When a KNaLa2Ag(BO3)3(010) slab (Ima2, No. 46) is calculated with r²SCAN, the oxygen adsorption energy calculated with the r²SCAN functional is 2.92 eV.